Calculations on K2HgSnSe4 (space group I-42m) with strained cells' stresses (r2SCAN) yield a longitudinal modulus M passed to AMSET of 40 GPa.
With strained cells' stresses (r2SCAN+rVV10), we obtain for Au$_3$SbS$_3$ (space group R3c, no. 161) (temperature: 600, bands: hse06, carriers: electrons, doping: 19) a longitudinal modulus M passed to AMSET of 65 GPa.
With strained cells' stresses (r2SCAN+rVV10), we obtain for Li2SnS3 (space group C2/c) a longitudinal modulus M passed to AMSET of 96 GPa.